According to r2SCAN+rVV10 with HSE06 band edges, I4/mcm Zr2Ni(211) on I4/mcm KN3(100) (remark: this method failed a lab check: a barrier's change between two metals on one substrate) has a barrier height ΦBn of 1.43 eV and a barrier height ΦBp of 4.09 eV.
At the r2SCAN+rVV10 with HSE06 band edges level, a cubic TaC(100)/trigonal HfS2(0001) stack (remark: this method failed a lab check: a barrier's change between two metals on one substrate) shows a barrier height ΦBn of 0.22 eV and a barrier height ΦBp of 1.63 eV.
At the r2SCAN with HSE06 band edges level, Tl on ZnTe(001) (remark: this method failed a lab check: a barrier's change between two contacts on one III–V crystal; this method failed a lab check: a barrier's change between two nitrides or other such compounds on Si or Ge) shows a barrier height ΦBn of 1.39 eV and a barrier height ΦBp of 0.571 eV.
At the r2SCAN+rVV10 with HSE06 band edges level, the Ti(11-20)/ML h-BN junction shows a barrier height ΦBn of 1.57 eV and a barrier height ΦBp of 4.051 eV.
According to r2SCAN with HSE06 band edges, a ZrNi/InGaP2(001) Schottky junction (remark: this method failed its lab check) has a barrier height ΦBn of 0.64 eV and a barrier height ΦBp of 1.09 eV.
At the r2SCAN+rVV10 with HSE06 band edges level, an orthorhombic CaAg(010)/cubic Mg2Ge(111) stack (remark: this method failed a lab check: a barrier's change between two metals on one substrate) shows a barrier height ΦBn of -0.0641 eV and a barrier height ΦBp of 0.485 eV.
According to r2SCAN+rVV10 with HSE06 band edges, TiN(001) on LaOBr(001) (matlockite structure) has a barrier height ΦBn of 0.434 eV.
According to r2SCAN+rVV10 with HSE06 band edges, Fm-3m ScSe(100) on Fd-3m MgAl2O4(110) (remark: this method failed a lab check: a barrier's change between two metals on one substrate) has a barrier height ΦBn of 2.72 eV and a barrier height ΦBp of 4.55 eV.
According to r2SCAN+rVV10 with HSE06 band edges, a cubic VN(100)/cubic AlAs(100) stack (remark: this method failed a lab check: a barrier's change between two metals on one substrate) has a barrier height ΦBn of 1.17 eV and a barrier height ΦBp of 0.81 eV.
According to r2SCAN with HSE06 band edges, a La3S4/InAlAs2(001) Schottky junction (remark: this method failed its lab check) has a barrier height ΦBn of 0.19 eV and a barrier height ΦBp of 1.17 eV.
At the r2SCAN+rVV10 with HSE06 band edges level, a hexagonal BaAg5(11-21)/cubic BeSe(110) stack (remark: this method failed a lab check: a barrier's change between two metals on one substrate) shows a barrier height ΦBn of 1.61 eV and a barrier height ΦBp of 1.73 eV.
At the r2SCAN with HSE06 band edges level, a RhSi/CdS(10-10) Schottky junction (remark: this method failed a lab check: a barrier's change between two contacts on one III–V crystal; this method failed a lab check: a barrier's change between two nitrides or other such compounds on Si or Ge) shows a barrier height ΦBn of 0.446 eV and a barrier height ΦBp of 1.72 eV.
According to r2SCAN+rVV10 with HSE06 band edges, a cubic LaMg2(110)/B3 AlSb(110) stack (remark: this method failed a lab check: a barrier's change between two metals on one substrate) has a barrier height ΦBn of 0.88 eV and a barrier height ΦBp of 0.67 eV.
According to r2SCAN with hybrid band edges, a 4H-SiC channel with an Al0.5La0.5O1.29N0.14 dielectric (remark: a learned potential made the glass; this method failed a lab check: barrier for electrons) has a conduction-edge offset (Al0.5La0.5O1.29N0.14 minus 4H-SiC) of 0.627 eV.
At the r2SCAN level, C54-TiSi2(311)//Si(111) interface, C on Si site (at a coverage of 1.3 × 10¹⁴ atoms cm⁻²) (remark: another sort of site lies lower; a lone dopant may differ; an idealized interface; this method failed its lab check) shows an n-type SBH of 0.34 eV and a p-type SBH of 0.44 eV.
At the r2SCAN+rVV10 with HSE06 band edges level, an orthorhombic PtGe2(101)/tetragonal MgF2(110) stack (remark: this method failed a lab check: a barrier's change between two metals on one substrate) shows a barrier height ΦBn of 2.65 eV and a barrier height ΦBp of 6.98 eV.